DFT results

Task: estimate the DFT-r2SCAN result for MgAl2O4 spinel [Fd-3m] (-1.5% uniaxial strain along [111]).
Answer: min. optical phonon freq. at Γ (imag. as negative) 268.9 cm^-1, lattice thermal conductivity at 300 K, averaged over x, y and z 39.67 W/(m K), lattice thermal conductivity perpendicular to the c axis at 300 K 39.00 W/(m K), κ_L,c(300 K) 41.00 W/(m K) and isotopically pure lattice thermal conductivity κ_pure at 300 K, averaged over x, y and z 40.18 W/(m K)
As measured, unstrained MgAl2O4 (spinel, Fd-3m) has a thermal conductivity of 15.1 W/(m K) (ceramic), a thermal conductivity of 14.6 W/(m K) (298 K) and a thermal conductivity of 0.15 W/(cm K) (single crystal, 298 K).